First-principles data

crystal & symmetry & case & theory & remark & result \\
\hline
SrC4O4·3H2O & P-1 & - & r2SCAN+rVV10 & - & elastic stiffness constant C11 53.0 GPa; elastic stiffness constant C12 30.2 GPa; elastic stiffness constant C13 28.8 GPa; elastic stiffness constant C22 101 GPa; elastic stiffness constant C23 40.1 GPa; elastic stiffness constant C33 86.2 GPa \\
Pb2MgTeO6 & Fm-3m & - & r2SCAN shifted to the HSE06 gap+SOC & - & RI (long-wavelength limit) 2.27; ion-clamped dielectric constant 5.14; 589 nm refractive index 2.35; Abbe no. 21; E_onset (direct absorption, α = 1/μm) 3.96 eV; calculated offset of the absorption onset above the band gap 0.00 eV \\
Ag2Cs2F5 & No. 123 & - & r2SCAN+rVV10, with independent particles & - & film k at 193 nm 0.22; refractive index n of the film at 193 nm 1.60 \\
ordered HfRhGa0.5Al0.5 & No. 187 & - & PBEsol & - & volume 16.0 Å^3/atom \\
AgPdSc & No. 63 & V_Ag[0] defect, 36-site supercell & PBEsol & - & electronic DOS in a window of about ±0.4 eV centered on the Fermi energy 0.485 states/eV per atom \\
Fe5Ir4 & No. 139 & sheared by +2.4% between the [110] and [001] axes & PBEsol+DMFT & not the ground state & maximum dynamically screened moment of a d shell in the paramagnetic state 1.126 μ_B; highest instantaneous on-site magnetic moment of the d electrons 2.107 μ_B; quasi-particle mass in units of the bare band mass 2.083 \\
spinel Li2MgMn3O8 & - & - & r2SCAN+U & - & Mn–O nearest-neighbor distance 1.88 Å; Li–O nearest-neighbor distance 1.94 Å; Mg–O nearest-neighbor distance 2.07 Å \\
IrSc2 & No. 227 & - & r2SCAN & - & √⟨u²⟩ per Cartesian component for Sc at 0 K 0.047 Å; √⟨u²⟩ per Cartesian component for Ir at 0 K 0.035 Å \\